Simulation summary

DFT-r2SCAN run on GdRu2GeSi (space group #107) finished: magnetic moment = 1.4 μB per atom
DFT-r2SCAN run on Cs2BaBe2F8 (space group R-3m) finished: bandgap (r2SCAN, SOC not included) = 8.18 eV
DFT-r2SCAN run on CuSi2P3 (space group #9), temperature: 300 K finished: median mean free path (MFP) of heat-conducting phonons = 510 nm, median phonon group velocity (heat-carrying modes) = 4.1 km s⁻¹, thermal-conductivity-weighted median phonon lifetime = 100 ps
DFT-HSE06 run on CeSmO2Cl2 (space group #99) (remark: 4f levels left out) finished: calculated E_g = 3.4 eV